Calculations on Na₃FeF₆ [R3̄] with r²SCAN+U yield a total spin moment of 0.00 μB per formula unit.
With r2SCAN, we obtain for CaLaRu [P4/mmm] (remark: the magnetic order is undecided) a total spin moment of 0.17 μB per formula unit.
Calculations on Hg₄Se₃S [P4̄3m] with r²SCAN+rVV10 yield a total spin moment of 0.00 μB per formula unit.
Calculations on Ti₅B₁₂O₂₆ [C2] with r²SCAN+U (remark: the magnetic order is undecided) yield a total spin moment of 2.00 μB per formula unit.
With r²SCAN+rVV10, we obtain for MgHg2Cd2Se5 [I-4m2] a total spin moment of 0.00 μB per formula unit.
With WC, we obtain for TiNbCo₄ [F4̄3m] a total spin moment of 0.00 μB per formula unit.
Calculations on corundum-type Ti₂O₃ with PBEsol yield a total spin moment of 0.00 μB per formula unit.
With PBE0, we obtain for cubic Laves phase LaRu₂ a total spin moment of 0.00 μB per formula unit.
With r²SCAN+rVV10, we obtain for Rb₂InAsTe [Pbcm] a total spin moment of 0.00 μB per formula unit.
With vdW-DF-cx, we obtain for SrSnS₂ [Pm] a total spin moment of 0.00 μB per formula unit.
Calculations on Cu₂HgSnTeS₃ [Cm] with r2SCAN yield a total spin moment of 0.00 μB per formula unit.
Calculations on Cr₂Fe₅ [I4/mmm] with r2SCAN (remark: other calculations of this phase find no net moment) yield a total spin moment of 11.61 μB per formula unit.